First-principles data

Task: estimate the GGA-PBEsol result for Zr₂PbC (P6₃/mmc, #194).
Answer: conventional cell volume 145.4 Å³ and number of formula units Z 2

Task: estimate the PET-OMat-S (machine-learned potential) result for MnZnSc4Se8 (F-43m).
Answer: unit cell volume (56 atoms) 1374 Å³

Task: estimate the r2SCAN meta-GGA result for L12 LaSn₃.
Answer: cell volume 110.4 Å³, number of formula units Z 1 and volume per atom 27.60 Å³

Q: What does r2SCAN meta-GGA give for PdSnF₆ (R-3m, #166)?
A: The unit-cell volume (hexagonal axes) is 315.4 Å³ and the number of atoms in the cell is 24.

Q: What does r2SCAN meta-GGA give for V5Mo (P-3m1)?
A: The unit cell volume (6 atoms) is 82.62 Å³.

Q: What does GGA-PBEsol give for Bi₄NO₄I (C2/m, #12)?
A: The cell volume V is 369.4 Å³ and the number of formula units Z is 2.

Q: What does r²SCAN+U give for NiTi₁₃Sn₂O₃₂ (Immm, #71)?
A: The conventional cell volume (96 atoms) is 1017 Å³.

Task: estimate the HSE06+D3(BJ) result for W4Se6TeS (P1).
Answer: cell volume 241.8 Å³, number of formula units Z 1 and volume per atom 20.15 Å³

Q: What does r2SCAN meta-GGA give for Sc6As2S (C2/m)?
A: The conventional cell volume (Z = 2) is 366.1 Å³.

Q: What does r2SCAN meta-GGA give for Sr₇Au₅ (C2/m, #12)?
A: The unit cell volume is 839.8 Å³ and the number of atoms in the cell is 24.

Q: What does HSE06 hybrid DFT give for BaHgO₂ (P6₃/mcm, #193)?
A: The conventional cell volume (24 atoms) is 524.4 Å³.

Q: What does r²SCAN+rVV10 give for NiAuIn (Imma, #74)?
A: The cell volume (Z = 4) is 216.2 Å³.

Q: What does r2SCAN meta-GGA give for Y₅Pd₁₃ (Pm, #6)?
A: The volume of the unit cell is 333.4 Å³, the number of atoms in the cell is 18 and the volume per atom is 18.52 Å³.

Task: estimate the r2SCAN meta-GGA result for K2Pd5Se6 (R-3m).
Answer: cell volume V (hexagonal axes, 39 atoms) 895.8 Å³

Task: estimate the PW91 result for Zr₃Sn (Fm-3m, #225).
Answer: volume of the unit cell 356.1 Å³ and number of formula units Z 4

Task: estimate the GGA-PBE result for Ni₃Cd₃AlAs (Pmm2, #25).
Answer: unit cell volume (8 atoms) 129.9 Å³

Q: What does r2SCAN meta-GGA give for VFeAl (I4mm, #107)?
A: The cell volume (Z = 2) is 76.98 Å³ and the volume per atom is 12.83 Å³.

Q: What does r2SCAN meta-GGA give for InAlSnCl₆ (Pna2₁, #33)?
A: The volume of the unit cell is 1473 Å³, the number of atoms in the cell is 36 and the volume per atom is 40.93 Å³.

Q: What does r2SCAN meta-GGA give for CuAlO2 (R-3m)?
A: The cell volume (hexagonal axes, 12 atoms) is 110.7 Å³.

Task: estimate the r²SCAN+rVV10 result for Cs₃PmEr₂S₆ (C2/m, #12).
Answer: conventional cell volume (24 atoms) 690.0 Å³

Q: What does r²SCAN+rVV10 give for La₂PtGe (P2₁/m, #11)?
A: The conventional cell volume is 210.8 Å³ and the number of atoms in the cell is 8.

Q: What does r²SCAN+rVV10 give for KBiS2 (R-3m)?
A: The unit cell volume (hexagonal axes) is 321.5 Å³ and the number of atoms in the cell is 12.

Q: What does r2SCAN meta-GGA give for Nb₅W₄ (I4/mmm, #139)?
A: The volume of the conventional unit cell is 305.3 Å³, the number of formula units Z is 2 and the volume per atom is 16.96 Å³.

Task: estimate the r2SCAN meta-GGA result for Li₃Ba₄SiP₂ (Pm, #6).
Answer: unit cell volume (Z = 2) 640.4 Å³